Ag5Sc [C2/m]
functional: HISS+SOC
cell volume V: 219.4 Å³
number of formula units Z: 2

Pt2Ti3V3 [R32]
functional: rev-vdW-DF2
unit cell volume (hexagonal axes): 350.8 Å³
number of atoms in the cell: 24

Re3Mn3In2C2 [Pmmm]
functional: PET-OMat-S (machine-learned potential)
remark: not the ground state
cell volume (Z = 1): 135.8 Å³

Ti4CoNi3Si4 [Pm]
functional: PET-OMat-S (machine-learned potential)
unit cell volume: 157.7 Å³
number of atoms in the cell: 12
volume per atom: 13.14 Å³

CsFeSe2 [C2/c]
functional: r²SCAN
volume of the unit cell (64 atoms): 2044 Å³

1T-titanium diselenide [P-3m1]
functional: r2SCAN+D3(BJ)
cell volume V (3 atoms): 65.31 Å³

O9Rb2Si3U [P6_3/m]
functional: r2SCAN+U
volume of the unit cell (Z = 2): 480.9 Å³
volume per atom: 16.03 Å³

AgGaHg2S4 [I-42m]
functional: r²SCAN
unit-cell volume: 380.3 Å³
number of atoms in the cell: 16
volume per atom: 23.77 Å³